When BiSF in P6_3mc is calculated with DD-RSH-CAM, the computed band gap is 2.58 eV. We ran HSE on C12H6F2N2O2 in P-1 and found that its computed band gap is 3.78 eV. We ran HSE on Na7PaO6 in R3 and found that its computed band gap is 4.38 eV. We ran HSE on Ag2Au4Sn in Cmmm and found that its computed band gap is 0.00 eV. We ran HSE on thortveitite-type scandium digermanate (+0.75% biaxial strain in the (100) plane) and found that its computed band gap is 6.27 eV. When KMgMoF6 in Imma is calculated with HSE, the computed band gap is 3.76 eV. We ran r²SCAN on BaSr8In2 in C2/m and found that its computed band gap is 0.00 eV. We ran HSE on Co2Pt7 in Fmmm and found that its computed band gap is 0.00 eV.